Li3NpS4 (Fmmm)
functional: SevenNet-l3i5 (machine-learned potential)
remark: without LO-TO splitting
highest-frequency Γ mode without LO–TO splitting: 330 cm^-1

Pd2Bi (Cmcm)
functional: r²SCAN
spectral width of the indefinite-permittivity range: 0.00 eV
average imaginary part of the interband relative permittivity (800–2500 nm): 38

In6Al6SbAs11 (P1)
functional: r2SCAN+rVV10
density ρ: 4.84 g/cc
ΔE vs. competing phases: 16 meV/atom
atomization energy per atom: 3.57 eV atom⁻¹

PrSeCl (P4/nmm), keeping the PrTeCl lattice
functional: HSE
largest local spin magnetic moment μ_spin: 1.916 μ_B

La4ScSb5 (I4/mmm)
functional: r2SCAN+rVV10
perceptual lightness L*: 68
CIE a*: 0.00
b* coordinate in CIELAB colour space: 1
C* value in CIELAB color space: 1

CaSnAs (P4/nmm)
functional: r2SCAN+rVV10
electronic DOS at the Fermi energy: 0.24 per eV per atom

La7Ru2Sn2 (Imm2)
functional: r²SCAN
cell volume per atom: 31 A^3/atom

LuNi4As2 (P42/mnm)
functional: r²SCAN
EFG tensor eigenvalue Vzz for Lu: -5.67 ×10²¹ V/m²
Lu-site field-gradient asymmetry parameter: 0.19
Lu quadrupolar coupling magnitude: 479 MHz
position of the highest-frequency peak in the lutetium NQR spectrum: 102 MHz
EFG tensor eigenvalue Vzz for Ni: -1.38 ×10²¹ V/m²
Ni-site field-gradient asymmetry parameter: 0.15

C7H9ClN4O (P-1)
functional: r2SCAN+rVV10 shifted to the HSE06 gap
n(0): 1.77
ε_inf: 3.14
refractive index n (λ = 589 nm): 1.81
long-wavelength birefringence: 0.407
birefringence at 589 nm: 0.455
constringence: 25

Zr4CuGa (I422)
functional: r²SCAN
cell volume per atom: 20 A^3/atom

Ti3MoMn (Cmcm)
functional: r²SCAN
plasma frequency: 2.03 eV
rms band velocity at the Fermi level: 1.52 ×10⁵ m/s
figure of merit ρ0λ: 20.2 ×10⁻¹⁶ Ω m²
min. plasma freq.: 1.70 eV
maximum plasma energy ħω_p: 2.24 eV
product of resistivity and electron mean free path along the most favourable axis: 17.3 ×10⁻¹⁶ Ω m²

ScZrN (P-6m2), (11-20) plane strained biaxially by +1.5%
functional: PET-MAD-S 1.6 (machine-learned potential)
lowest optical-branch frequency at the BZ center (negative for an imaginary mode): 57.74 cm^-1

Mn2Fe3Ni3 (P4mm)
functional: GGA-PBEsol
remark: doubtful
electronic density of states near the Fermi level (within about 0.4 eV): 1.066 states/eV per atom
spin polarization near the Fermi level: 32.19 %

TaFe2Al5 (I4/mmm)
functional: r²SCAN
electronic DOS at the Fermi energy: 0.36 per eV per atom

BiOSe (I4/mmm)
functional: HSE06+SOC
intrinsic Seebeck coefficient along the a axis at 600 K: -265 uV/K
intrinsic Seebeck coefficient along the a axis at 900 K: -201 uV/K
thermopower S (undoped, c direction, 600 K): -473 uV/K
thermopower S (undoped, c direction, 900 K): -377 uV/K

Hf4Au4InGa3 (P-43m)
functional: DFT-LDA
effective mass of electrons: 0.35 m_e